Simulation summary

r²SCAN run on AgAlSi3O8 (P-1, #2) finished: conduction-band effective mass = 0.55 m0
r²SCAN run on Fe2CoAuN (P4/mmm, #123) finished: R(450 nm) = 47 %, R(550 nm) = 47 %, R(633 nm) = 50 %, R(650 nm) = 51 %
r²SCAN run on Sr2NiCu3Ge4 (P-4m2, #115) finished: ε_2^inter(3 eV) = 7.9, ε_2^inter(5 eV) = 8.0
r2SCAN+U run on NiPtO4 (Cmmm), at 600 K finished: median v_g of heat-carrying phonons along the κ_max direction = 3.1 km s⁻¹, median relaxation time of heat-carrying phonons along the highest-κ direction = 8.5 ps
r²SCAN run on BaCuZnGa (R3m) finished: per-atom electron population of the occupied Ba(5p) states = 6.0, occupied Ba 5p band centre relative to E_F = -14.19 eV, per-atom electron population of the occupied Cu(3d) states = 9.8, occupied Cu 3d band centre relative to E_F = -3.26 eV, per-atom electron population of the occupied Zn(3d) states = 10, occupied Zn 3d band centre relative to E_F = -7.57 eV
r2SCAN+U+rVV10 run on Fe3Si4O12 (P-1, #2) finished: computed smallest direct gap = 1.36 eV
r²SCAN run on Hf4Ir3Cu (I4/mmm, #139) (remark: metallic, and in good metals electrons carry most of the heat) finished: B/G = 3.64, longitudinal sound velocity = 3.81 km s⁻¹, shear sound velocity = 1.71 km s⁻¹, average sound speed v_avg = 1.93 km s⁻¹, θ_D = 222 K, amorphous limit of the lattice thermal conductivity = 0.60 W/mK
TASK run on ordered MgBr0.5I1.5 (Pm, #6), atomically thin sheet, layer count 2 finished: surface ionisation energy = 6.8 eV
r2SCAN+rVV10 run on BiAlS2 (P3m1, #156) finished: bare plasma frequency ω_pl = 4.98 eV, root-mean-square Fermi velocity = 13.1 ×10⁵ m/s, ρ·λ = 26.1 ×10⁻¹⁶ Ω m², minimum plasma frequency = 0.41 eV, highest plasma frequency ω_p in any direction = 6.10 eV, resistivity × MFP along the best axis = 17.4 ×10⁻¹⁶ Ω m²
r2SCAN+rVV10 run on KSrPuBr6 (P-31c, #163) finished: separation of the two highest valence bands in the VBM spin channel = 0.00 eV, energy distance to the opposite-spin VBM = 1.77 eV
AM05 run on Sb2OSeS (P1, #1) finished: hole effective mass (harmonic mean over directions) = 0.286 m0
HSE run on SrBi2O4 (C2/m, #12), bismuth-site nickel (Ni_Bi), site multiplicity 4, Wyckoff letter i, coordinates 0.42, 0, 0.73 finished: (+1/0) donor level above the valence band = 0.58 eV, (+1/0) donor level below the conduction band = 3.20 eV, (0/-1) acceptor level above the valence band = 1.60 eV, (0/-1) acceptor level below the conduction band = 2.18 eV, (-1/-2) double acceptor level above the valence band = 3.74 eV, (-1/-2) double acceptor level below the conduction band = 0.04 eV
r²SCAN run on Pt5AlSi (P4/mmm, #123) finished: density of states at the Fermi level with spin-orbit coupling = 0.44 per eV per atom, atomisation energy per atom including spin-orbit effects = 5.56 eV per atom
r2SCAN+rVV10 run on BaCaNiZn (R3m) finished: closest Ni–Zn contact distance = 2.44 Å, closest Ca–Zn contact distance = 3.02 Å, closest Ba–Ni contact distance = 3.28 Å
r²SCAN run on HfTaPd6 (P63/mmc, #194), neutral palladium-on-tantalum antisite defect (Pd_Ta), 48-atom supercell, referenced to the pure elements finished: energy of formation = 0.2 eV
r²SCAN run on Ti5Ge4 (Pnma, #62), (100)-oriented surface, Ge termination above 2 Ti and 2 Ti finished: surface energy = 1.9 J/m2